Q: What does PET-OMAD-S (machine-learned potential) give for orthorhombic TiCuZnGe (space group Pmmm, #47)?
A: The unit-cell volume (Z = 1) is 55.41 Å³ and the volume per atom is 13.85 Å³.

Q: What does DFT-r2SCAN give for triclinic AgCu$_{5}$F$_{12}$ (space group P$\bar{1}$, #2)?
A: The unit-cell volume is 216.7 Å³ and the number of formula units Z is 1.

Task: estimate the SevenNet-0+D3(BJ) (machine-learned potential) result for orthorhombic Al$_{2}$InN$_{3}$ (space group Immm, #71).
Answer: unit-cell volume 117.5 Å³ and number of atoms in the cell 12

Task: estimate the EAM (force field) result for gamma-CuTi-type TiAg.
Answer: unit-cell volume (Z = 2) 70.80 Å³